crystal  space group  system  method  remark  result
AuVSe3  P2/m, No. 10  -  r²SCAN+rVV10  -  calculated density 6.69 g/cm^3; formation energy with respect to competing phases 49 meV atom⁻¹; cohesive energy 3.87 eV atom⁻¹; DOS at the Fermi level 0.16 per eV per atom
La2YAu3  Cmmm, No. 65  -  r2SCAN  -  Vzz at the La nucleus -1.38 ×10²¹ V/m²; La quadrupolar coupling constant CQ (absolute value) 6.87 MHz; highest-frequency La NQR line 1.46 MHz; Vzz at the Y nucleus -1.91 ×10²¹ V/m²; (Vxx − Vyy)/Vzz at the Y site 0.97
Sr2MgRh4P3  P-4m2  -  r2SCAN  -  perceptual lightness L* 78; color coordinate a* -4; CIELAB b* 6; CIELAB chroma C* 7
NaMn6(P3O10)(P2O7)2  P21/m, No. 11  -  r²SCAN+U  -  a-axis electron effective mass 0.49 m0; effective electron mass along c* 0.51 m0; electron mass parallel to the b-axis 0.53 m0
Mg2Ge2As3P  C2, No. 5  -  AMSET without the carriers' screening of phonons (r²SCAN's bands fitted to HSE06's, with spin-orbit coupling)  -  thermoelectric power from AMSET for 10¹⁹ electrons/cm³ at 600 K -356 μV K⁻¹; intrinsic electron–polar-phonon scattering rate at 600 K 31.5 per ps; polar optical phonon (POP) fraction of intrinsic electron scattering at 600 K 88 %; electrical conductivity σ calculated with AMSET for 10¹⁹ cm⁻³ electron doping at 600 K 140 S/cm
YScPTe  R3m, No. 160  -  r2SCAN  -  stiffness matrix element C11 142 GPa; stiffness matrix element C12 44.5 GPa; stiffness matrix element C13 47.1 GPa; stiffness matrix element C33 158 GPa; stiffness matrix element C44 60.0 GPa; stiffness matrix element C14 -4.4 GPa
Ni2Pd2Zn3  R-3m, No. 166  -  r2SCAN  -  volume per atom 12.8 Å^3/atom
Pt6Cu5As  Immm, No. 71  -  r2SCAN  -  shear modulus 60.2 GPa; Young's modulus (Y) 165 GPa; ν 0.37; calculated density 15.7 g/cm^3; B 207 GPa; A^U 0.82
larnite (Ca2SiO4)  -  Cl_O defect, at (0.15, 0.17, 0.14), Wyckoff 4e, for the growth condition that minimizes the defect's E_f  r²SCAN with HSE06 band edges  -  formation energy (charge +1, Fermi level at VBM) -1.81 eV
MgTa2N4  Cmcm  -  r²SCAN shifted to the HSE06 gap  -  RI at 589 nm (along a) 3.93; refractive index along the b axis at 589 nm 3.59; index of refraction for c-polarized light (589 nm) 3.30
HfCuSn  P63mc, No. 186  -  the bands' velocities (r²SCAN, with PBEsol's spin-orbit correction)  -  ωp (r2SCAN + SOC correction, if any) 3.02 eV
Pd6CuSn  P4/mmm, No. 123  -  r2SCAN  -  ε2^inter(3 eV) 11; ε2^inter(5 eV) 7.1
Rb2NaCmBr6  Fm-3m  -  r²SCAN+rVV10  -  number of electrons in occupied 4p states per Rb atom 6.0; centroid of the occupied Rb 4p PDOS (E_VBM = 0) -9.70 eV; number of electrons in occupied 6d states per curium atom 1.9; number of electrons in occupied 5f states per curium atom 7.1; centroid of the occupied Cm 5f PDOS (VBM set to zero) -1.55 eV; number of electrons in occupied 4p states per Br atom 5.5
Hf2MnGa  P4/mmm, No. 123  -  r2SCAN  -  Hf 5d partial density of states at the Fermi level per eV per Hf atom 0.25; Mn 3d partial density of states at the Fermi level per eV per Mn atom 0.15; Ga 4s partial density of states at the Fermi level per eV per Ga atom 0.004; Ga 4p partial density of states at the Fermi level per eV per Ga atom 0.040
Au2Se  P4/nmm  -  r²SCAN+rVV10  -  Au 5d partial density of states at the Fermi level per eV per Au atom 0.003; Se 4p partial density of states at the Fermi level per eV per Se atom 0.004
KAgNi2F6  P4/mmm, No. 123  -  r²SCAN+U  -  nearest-neighbour Ni–F distance 1.97 Å; nearest-neighbour Ag–F distance 2.78 Å; nearest-neighbour K–F distance 2.81 Å
Cu2InAlSe4  I-4, No. 82  -  r2SCAN  -  mean ε∞ 8.57
K2Pb(OH)6  R-3, No. 148  V_K defect, atomic chemical potentials pinned by the products of host decomposition  r²SCAN with HSE06 band edges  further charges may be stable  formation energy (charge 0, Fermi level at VBM) 2.37 eV; formation energy (charge -1, Fermi level at VBM) 3.91 eV
wolframite-type ScNbO4  P2/c, No. 13  -  r2SCAN  -  strongest IR peak position 600 cm-1; band strength A of the most intense IR absorption 1386 km/mol; total IR intensity 9169 km/mol; highest polar LO phonon frequency 850 cm-1
CH8CuN2O5P2  C2/c  -  r²SCAN+rVV10  -  hole mass parallel to the c-axis 1.8 m0; hole effective mass along the b axis 4.5 m0
Rb3NbS2Te2  Fmm2, No. 42  -  PET-OMat-S (machine-learned potential)  -  enthalpy of formation -1.03 eV atom⁻¹
BeZnS2  P-4m2  -  SG4  -  conduction-band effective mass 0.40 m0
K3ZrSe3  C2/m, No. 12  -  HSE06  -  computed Eg 1.04 eV
AgAlGeSe4  I-4, No. 82  calculated at 300 K  r²SCAN+rVV10  -  median mean free path Λ of thermal energy carriers 56 nm; median velocity of the phonons responsible for heat conduction 1.7 km/s; median phonon lifetime (heat-carrying modes) 29 ps